{"formula": "rhombohedral ZrTi2Mn3", "sg": "No. 160", "xc": "r²SCAN", "total spin moment per formula unit [μB]": 4.41}
{"formula": "B1 gadolinium(III) nitride", "xc": "HSE", "total spin moment per formula unit [μB]": 7.0}
{"formula": "gamma′-Ni3Ga", "xc": "HSE", "total spin moment per formula unit [μB]": 1.26}
{"formula": "zinc-blende ZnS", "xc": "GGA-PBE", "total spin moment per formula unit [μB]": 0.00}